* NiSi₀.₅Ge₀.₅(010) contact on Si₀.₅Ge₀.₅(001) with In at the Ge or Si site of the interface, at a coverage of 1.62 × 10¹⁴ atoms cm⁻²: r²SCAN (remark: an idealized interface; this method failed its lab check) bulk-to-interface segregation energy ΔE_seg (Si₀.₅Ge₀.₅ bulk reference) -0.98 eV, bulk-to-interface segregation energy ΔE_seg (NiSi₀.₅Ge₀.₅ bulk reference) -0.18 eV, dopant energy in bulk NiSi₀.₅Ge₀.₅ relative to bulk Si₀.₅Ge₀.₅ -0.80 eV